DFT results

crystal, symmetry, theory, remark, result, lab value
Ga2AlS4, R-3m, r²SCAN+rVV10, -, density 3.43 g/cm³; energy above competing phases 19 meV/atom; cohesive energy 4.10 eV/atom, -
triclinic Ti₅Nb₂Mn₉Zn₂, P1, DFT-r2SCAN, -, density 6.50 g/cm³; cohesive energy 3.85 eV/atom; states at Fermi level 0.78 per eV per atom, -
YMg3AsP2, P63/mmc, r²SCAN+rVV10, -, density 3.01 g/cm³; energy above competing phases 234 meV/atom; cohesive energy 3.72 eV/atom, -
orthorhombic Co₂GaB, Pmm2, DFT-r2SCAN, -, density 8.49 g/cm³; energy above competing phases 31 meV/atom; cohesive energy 4.83 eV/atom; states at Fermi level 0.35 per eV per atom, -
amorphous Al₂O₃-Y₂O₃-SiO₂ (molar ratio 51.4:28.8:19.8), -, a learned potential, -, density 3.668 g/cm³; number density 78.630 atoms/nm³; mean coordination of the cations 5.001, -
MnRhBe2, Fm-3m, DFT-r2SCAN, -, density 6.92 g/cm³; energy above competing phases 4 meV/atom; cohesive energy 4.56 eV/atom; states at Fermi level 0.25 per eV per atom, -
hexagonal LiBeP, P6₃mc, r²SCAN+rVV10, -, density 2.18 g/cm³; cohesive energy 3.64 eV/atom, "LiBeP (anti-PbFCl type, P4/nmm): density = 1.98 g/cm³"
orthorhombic MgNi₃Mn₂O₈, Imm2, r²SCAN+U, -, density 5.09 g/cm³, -
Sr2Pd3PtIn4, P-4m2, DFT-r2SCAN, -, density 8.12 g/cm³, -
tetragonal YRhCoP₂, I-4m2, DFT-r2SCAN, not the ground state, density 7.006 g/cm³; mean distance to the nearest neighbour 2.458 Å; lattice constant a 3.945 Å; lattice constant c 9.523 Å; mean distance from the Y site to its 16 nearest neighbours 3.056 Å, -
Nd2ThSi4, Immm, DFT-r2SCAN, -, density 6.68 g/cm³; energy above competing phases -8 meV/atom; states at Fermi level 0.42 per eV per atom, -
Sr3CuAg2, Cmcm, r²SCAN+rVV10, -, density 5.01 g/cm³; energy above competing phases 23 meV/atom; cohesive energy 2.89 eV/atom; states at Fermi level 0.60 per eV per atom, -